First-principles data

Ge2Bi2Te5 in Cm, #8; DFT-HSE06; calculated smallest direct gap: 0.595 eV